CsLiTeBr₄Cl₂ [C2, No. 5] | BLYP+D3(BJ) | volume of the conventional unit cell: 634.7 Å³ | number of atoms in the cell: 18
AlInGa₂O₆ [Cm, No. 8] | SevenNet-l3i5 (machine-learned potential) | volume of the conventional unit cell (20 atoms): 235.3 Å³ | volume per atom: 11.76 Å³
Mg₅Pb [R32, No. 155] | EAM (force field) | volume of the conventional unit cell (hexagonal axes, 18 atoms): 425.9 Å³ | volume per atom: 23.66 Å³
AgAl₄Si [P4/mmm, No. 123] | AM05 | volume of the conventional unit cell: 108.5 Å³ | number of formula units Z: 1